Computed values

| compound | space group | theory | result |
|---|---|---|---|
| TaTiFe | Imma | DFT-PBEsol | cell volume 172.4 Å³; number of formula units Z 4 |
| cubic perovskite LiTaO₃ | - | PET-OMat-S (machine-learned potential) | conventional cell volume (5 atoms) 62.10 Å³; volume per atom 12.42 Å³ |
| VNi₇Ge₂ | I4/mmm | SevenNet-0 (machine-learned potential) | volume of the unit cell (20 atoms) 254.7 Å³; volume per atom 12.74 Å³ |
| HgSiF₆ | R3̄ | DFT (LDA) | conventional cell volume (hexagonal axes) 278.5 Å³; number of atoms in the cell 24; volume per atom 11.60 Å³ |
| La₂RhZn₃ | Pmm2 | DFT (r2SCAN) | unit cell volume (Z = 1) 135.1 Å³ |
| MnO2 | Fd-3m | r2SCAN+U | volume of the unit cell (48 atoms) 525.6 Å³; volume per atom 10.95 Å³ |
| CaAu₃Sn | P4/nmm | DFT (r2SCAN) | unit-cell volume 228.1 Å³; number of formula units Z 2; volume per atom 22.81 Å³ |
| Ca₅AuZn₄ | P4/mmm | DFT (r2SCAN) | cell volume V 241.9 Å³; number of formula units Z 1; volume per atom 24.19 Å³ |
| YOI | P4/nmm | DFT-PBE | cell volume V (6 atoms) 161.5 Å³ |
| TiW₃ | R3̄m | DFT-PBE | conventional cell volume (hexagonal axes, 12 atoms) 193.8 Å³ |
| FeB-type TiSi | - | DFT (r2SCAN) | cell volume V 117.9 Å³; number of atoms in the cell 8; volume per atom 14.74 Å³ |
| MgTe | Cmc2₁ | r2SCAN+rVV10 | unit cell volume 490.6 Å³; number of formula units Z 8 |